DFT results

The (001) surface of strontium yttrium fluoride (SrY₂F₈) [C2] (15.4 Å film) was studied in TM, where its surface ionization potential equals 8.0 eV.
Within hybrid DFT (HSE06), the (110) surface of magnesium gallium vanadium oxide (MgGa₂V₃O₈) [C2/m] (V termination above Ga, from the bulk band edges) is found to have a surface ionization potential of 4.7 eV.
Within hybrid DFT (HSE06), the (102) surface of BaYFe2O5 [P4/mmm] (ending in half a plane of O over O and O, from the bulk band edges) is found to have a surface ionization potential of 4.2 eV.
Within DFT (r2SCAN), the (101) surface of calcium aluminum oxide (Ca₃Al₂O₆) [I4/mmm] (7.2 Å film) is found to have a surface ionization potential of 5.3 eV.
an anti-ReO3 Cu₃N(100) slab (half a layer of Cu termination above Cu₂N, from the bulk band edges) was studied in hybrid DFT (HSE06), where its surface ionization potential equals 3.1 eV.
a Mg₆Ge₂Si(001) slab [Immm] (half a layer of Mg₂Si termination above Mg₂Ge, from the bulk band edges) was studied in hybrid DFT (HSE06), where its surface ionization potential equals 3.9 eV.
Within DFT (r2SCAN), the (100) surface of Cu₃V₂O₉(O₂) [C2/m] (2 O termination above 4 Cu, from the bulk band edges) is found to have a surface ionization potential of 6.3 eV.
Within DFT (r2SCAN), the (02-1) surface of Mn3Fe3(PO4)4 [P-1] is found to have a surface ionization potential of 4.2 eV.
a La₂NiO₃F₂(110) slab [Cccm] (F termination above Ni, from the bulk band edges) was studied in hybrid DFT (HSE06), where its surface ionization potential equals 5.8 eV.
Within r2SCAN+rVV10, the (100) surface of calcium telluride (CaTe₂) [Pa3̄] is found to have a surface ionization potential of 5.4 eV.
The (101̄) surface of iron molybdenum sulfide (FeMo₂S₄) [C2/c] (2 S termination above S, from the bulk band edges) was studied in hybrid DFT (HSE06), where its surface ionization potential equals 5.1 eV.
Within DFT (r2SCAN), a BeZnSi₂As₄(001) slab [I4̄] (half a layer of ZnSi termination above 2 As, from the bulk band edges) is found to have a surface ionization potential of 4.7 eV.
The (121) surface of potassium bismuth indium sulfide (K₂BiInS₄) [P2/c] was studied in r2SCAN+rVV10, where its surface ionization potential equals 4.8 eV.
Within r2SCAN+rVV10, a Sb₂SeBr(0001) slab [R3̄m] is found to have a surface ionization potential of 4.7 eV.
Within HISS, a Ge₃Si(110) slab [I4̄2d] (11.9 Å film, hydrogen-capped) is found to have a surface ionization potential of 4.9 eV.
Within DFT (r2SCAN), a Sr₅Ge₂N₆(111̄) slab [C2/c] (Sr termination above N, from the bulk band edges) is found to have a surface ionization potential of 2.5 eV.
The (211) surface of yttrium gold antimonide (Y₃Au₃Sb₄) [I4̄3d] (Sb termination above Y, from the bulk band edges) was studied in DFT (r2SCAN), where its surface ionization potential equals 4.5 eV.
an Ag₂Ga₂Se₃S(110) slab [C2] (Ag termination above Se, from the bulk band edges) was studied in hybrid DFT (HSE06), where its surface ionization potential equals 5.9 eV.
Within r2SCAN+rVV10, the (001) surface of Cd4Te3S [Pmm2] (ending in half a plane of Cd over TeS, from the bulk band edges) is found to have a surface ionization potential of 5.3 eV.
Within TASK, the (112̄0) surface of calcium gold antimonide (CaAuSb) [P6₃mc] (7.0 Å film) is found to have a surface ionization potential of 3.7 eV.
a BiTeS(010) slab [C2/m] (4.3 Å film) was studied in PBEsol+D3, where its surface ionization potential equals 4.5 eV.
Within hybrid DFT (HSE06), the (0001) surface of Mo2SeS3 [P-6m2] (ending in S over Mo, S and Se, from the bulk band edges) is found to have a surface ionization potential of 5.7 eV.
Within DFT (r2SCAN), a C40 MoSi₂(101̄0) slab (half a layer of Mo termination above 2 Si, from the bulk band edges) is found to have a surface ionization potential of 3.8 eV.
a Mn₄SiTe₂(001) slab [I4/mmm] was studied in r2SCAN+rVV10, where its surface ionization potential equals 5.0 eV.
The (110) surface of CsLiCdP2O7 [Pmc21] (ending in 2 Cs over O, from the bulk band edges) was studied in hybrid DFT (HSE06), where its surface ionization potential equals 6.9 eV.
a beta-BiTaO₄(001) slab (O termination above Bi, O, O, Ta and O, from the bulk band edges) was studied in hybrid DFT (HSE06), where its surface ionization potential equals 6.8 eV.
Within hybrid DFT (HSE06), an AgPtAsS₂(001) slab [Cmc2₁] (S termination above S and AgPt, from the bulk band edges) is found to have a surface ionization potential of 6.1 eV.
The (110) surface of NbFeSb [F-43m] (ending in NbFeSb over NbFeSb, from the bulk band edges) was studied in DFT (r2SCAN), where its surface ionization potential equals 4.3 eV.
a ZnH₂Se₂O₈(011) slab [P2₁/c] (O (out of H₂O) termination above O, Se, 2 H (out of H₂O) and 2 O, from the bulk band edges) was studied in hybrid DFT (HSE06), where its surface ionization potential equals 9.9 eV.
Within hybrid DFT (HSE06), the (101) surface of silver zinc gallium sulfide (AgZn₂GaS₄) [I4̄2m] (half a layer of Ag termination above S, from the bulk band edges) is found to have a surface ionization potential of 6.5 eV.
The (010) surface of Sr3Al2N4 [Pnna] (ending in half a plane of SrAl over N, from the bulk band edges) was studied in DFT (r2SCAN), where its surface ionization potential equals 1.8 eV.
an A-site-ordered perovskite GdCu₃Fe₄O₁₂(100) slab (half a layer of O termination above half a layer of Fe, half a layer of O and 2 O, from the bulk band edges) was studied in hybrid DFT (HSE06), where its surface ionization potential equals 7.0 eV.